DFT results

HSE06 hybrid DFT predicts that a v(P) center in tetragonal InAlP2 [P-4m2] has a charge-state transition level (3+/+) referenced to the VBM of 0.14 eV, a charge-state transition level (3+/+) under the CBM of 2.13 eV, a charge-state transition level (+/0) referenced to the VBM of 1.54 eV, a charge-state transition level (+/0) under the CBM of 0.73 eV, a charge-state transition level (0/-) referenced to the VBM of 1.81 eV and a charge-state transition level (0/-) under the CBM of 0.46 eV.